DFT-r2SCAN predicts that BaPr2S4 (P2/m) has a unit cell volume (Z = 1) of 224.3 Å³.
WC gives ruthenium diselenide (RuSe₂) (P4₂/mnm) a unit cell volume (6 atoms) of 122.3 Å³ and a volume per atom of 20.38 Å³.
r2SCAN+rVV10 gives CuHfSnO₅ (P1) a unit cell volume (80 atoms) of 934.4 Å³.
r2SCAN+rVV10 gives Ca2YI6 (P2/m) a unit-cell volume of 706.7 Å³ and a number of atoms in the cell of 18.